With r2SCAN+rVV10, we obtain for Mg5P3 [No. 166] a conventional cell volume (hexagonal axes) of 465.1 Å³ and a number of atoms in the cell of 24.

With vdW-DF2, we obtain for Nb2Pd3 [No. 71] a conventional cell volume (Z = 2) of 174.4 Å³.

With r2SCAN+rVV10, we obtain for La4Sb2AsS [No. 10] a conventional cell volume of 247.8 Å³ and a number of formula units Z of 1.

With MACE-MPA-0 (machine-learned potential), we obtain for gamma-MgH2 [Pbcn] a conventional cell volume of 120.9 Å³, a number of atoms in the cell of 12 and a volume per atom of 10.07 Å³.

With DFT (r2SCAN), we obtain for V5MnRu2 [No. 139] a conventional cell volume (16 atoms) of 207.4 Å³.

Calculations on PdSe6I2 [No. 2] with r2SCAN+rVV10 yield a conventional cell volume (9 atoms) of 257.8 Å³.

Calculations on AgCu2AsS4 [Pmn21] with DFT (r2SCAN) yield a conventional cell volume (Z = 2) of 311.5 Å³.

Calculations on ScAg5 [P4/mmm] with PET-OMat-S (machine-learned potential) yield a conventional cell volume of 111.7 Å³, a number of formula units Z of 1 and a volume per atom of 18.61 Å³.

With DFT (r2SCAN), we obtain for MgCr2Se4 [No. 12] a conventional cell volume (14 atoms) of 292.7 Å³.

Calculations on chalcopyrite CuAlS2 [No. 122] with HSE06+D3 yield a conventional cell volume (Z = 4) of 287.2 Å³.

Calculations on Sr3Cd2SnGe [No. 44] with PET-OMat-S (machine-learned potential) yield a conventional cell volume of 454.3 Å³ and a number of atoms in the cell of 14.

Calculations on SrMg3GeN4 [No. 8] with DFT (r2SCAN) yield a conventional cell volume of 236.2 Å³ and a number of atoms in the cell of 18.

With r2SCAN+rVV10, we obtain for Sr2TbAlSe5 [No. 36] a conventional cell volume of 962.6 Å³, a number of atoms in the cell of 36 and a volume per atom of 26.74 Å³.

With DFT-PBEsol, we obtain for stannite-type Cu2HgSnS4 a conventional cell volume (Z = 2) of 333.2 Å³.

Calculations on Cd2SiO4 [No. 62] with DFT (r2SCAN) yield a conventional cell volume of 434.6 Å³ and a number of atoms in the cell of 28.

Calculations on MgScSbO5 [No. 14] with r2SCAN+rVV10 yield a conventional cell volume of 369.6 Å³ and a number of atoms in the cell of 32.

Calculations on Pd3Zn [No. 221] with DFT (LDA) yield a conventional cell volume (Z = 1) of 55.38 Å³.

Calculations on GaAl5As6 [No. 25] with DFT-PBEsol yield a conventional cell volume (12 atoms) of 274.7 Å³ and a volume per atom of 22.89 Å³.

With hybrid DFT (HSE06), we obtain for Ag4SiGeS6 [P21] a conventional cell volume of 538.4 Å³ and a number of formula units Z of 2.

With r2SCAN+rVV10, we obtain for TaWSeS3 [No. 6] a conventional cell volume (6 atoms) of 116.5 Å³.

Calculations on HgZn3Te3S [No. 8] with WC yield a conventional cell volume of 430.8 Å³ and a number of formula units Z of 2.

Calculations on D022 TaAl3 [No. 139] with BEEF-vdW yield a conventional cell volume (Z = 2) of 127.3 Å³.

With r2SCAN+rVV10, we obtain for ZnPdTeO6 [No. 163] a conventional cell volume of 198.4 Å³ and a number of atoms in the cell of 18.

With MACE-MPA-0 (machine-learned potential), we obtain for WRu2 [I41/amd] a conventional cell volume of 353.5 Å³ and a number of formula units Z of 8.